Calculated properties

cubic lithium oxide (Li$_2$O) (Fm$\bar{3}$m), +2.4% biaxial strain in the (111) plane, other dimensions held by PBE+D3 -> strain energy per atom 5.392 meV per atom, direction-averaged in-plane stress σ$_{ip}$ (positive for tension) 4.636 GPa